DFT results

1. tetragonal WBaO4, oxygen interstitial: r²SCAN with HSE06 band edges 0–0 transition energy for electron capture starting from charge state 0 3.31 eV, classical NMP barrier (e⁻ capture, initial charge state 0) 0.00 eV
2. CsNaCeSe3 [P21/m]: r²SCAN+rVV10 shifted to the HSE06 gap theoretical absorption edge offset above E_g 0.26 eV, direct-transition absorption onset at α = 10 × 10⁴ cm⁻¹ 2.24 eV, direct contribution to the absorption coefficient at 589 nm 0.63 per μm, ideal solar cell efficiency for a 0.5 μm thick absorber with direct absorption only 18.0 %
3. W2Nb2CN [I-4m2, #119]: WC (remark: doubtful: it includes the strain energy of another functional's geometry) formation enthalpy -0.6 eV per atom
4. In2BiSe4 [Imma, #74]: r²SCAN+rVV10 vibrational free energy at 50 K 18 meV/atom, vibrational free energy at 100 K 10 meV/atom, vibrational free energy at 200 K -21 meV/atom, vibrational free energy at 298 K -63 meV/atom, vibrational free energy at 600 K -237 meV/atom, vibrational free energy at 1000 K -528 meV/atom
5. Sc3ZrIr2Rh2 [P4mm]: PET-OMAD-S (machine-learned potential) formation enthalpy -1.0 eV per atom
6. Hf7MgS12 [C2/m, #12], NM calculation: r2SCAN formation enthalpy -1.7 eV per atom
7. RhGaCuO4 [P4122, #91]: r²SCAN+U (remark: Some of its fitted couplings may be false, so none of these values can be relied on) mean atomic spin moment of copper including its induced spin density 1 μ_B
8. SnGa3Cu4Sr2 [P-4m2, #115]: r2SCAN reflectance at a wavelength of 450 nm 60 %, reflectance at a wavelength of 550 nm 67 %, reflectance at a wavelength of 633 nm 72 %, reflectance at a wavelength of 650 nm 73 %
9. (0001) LiNO3 surface [R-3c, #167], outermost layer a half layer of Li, subsurface NO3: r2SCAN surface formation energy 0.4 J m-2
10. Cu2MnBr6 [C2/c]: r²SCAN+SOC m_orb(Cu) for M ∥ b 0.009 μ_B, m_orb(Mn) for M ∥ b 0.012 μ_B, Cu orbital moment for magnetization along [0.80 0 1] 0.009 μ_B, Mn orbital moment for magnetization along [0.80 0 1] 0.011 μ_B
11. Ca8Sb5S [I-4, #82]: r²SCAN+rVV10 V/N 29 Å³ per atom
12. amorphous ZrO2, Se on O's site: HSE06 (remark: this method missed its lab check; a learned potential made the glass) 1σ site-to-site variation in the vertical trap level above E_V, charge state change +2 to +1 0.22 eV, 1σ site-to-site variation in the vertical trap level above E_V, charge state change +1 to +2 0.18 eV, 1σ site-to-site variation in the vertical trap level above E_V, charge state change +1 to 0 0.34 eV, 1σ site-to-site variation in the vertical trap level above E_V, charge state change 0 to +1 0.34 eV
13. LaIrIn [Pnma]: r2SCAN plasma energy 3.41 eV, rms Fermi velocity ⟨v_F²⟩^(1/2) 4.14 ×10⁵ m/s, ρλ 18.5 ×10⁻¹⁶ Ω m², minimum unscreened plasma frequency 2.17 eV, plasma frequency along the direction where it is highest 4.27 eV, ρλ product along the best axis 12.1 ×10⁻¹⁶ Ω m²
14. Sn2Y6ON [Fm-3m, #225]: r2SCAN Y 4d partial density of states at the Fermi level per eV per Y atom 0.89, Sn 5s partial density of states at the Fermi level per eV per Sn atom 0.025, Sn 5p partial density of states at the Fermi level per eV per Sn atom 0.21, O 2p partial density of states at the Fermi level per eV per O atom 0.080, N 2p partial density of states at the Fermi level per eV per N atom 0.13
15. YZr2Se [P4/nmm]: r2SCAN compression modulus 77 GPa
16. (10-1) C8H12Li2N2O13 surface [P21/m, #11], outermost layer LiO2, subsurface H6O2: r²SCAN+rVV10 direction-averaged surface stress (tensile positive) 0.2 N/m